With r2SCAN, we obtain for Ca(N3)2 (No. 227) a cell volume V of 4095 Å³ and a number of atoms in the cell of 56.
With MS2, we obtain for TaNi2Al3 (No. 123) a unit cell volume of 79.09 Å³ and a number of formula units Z of 1.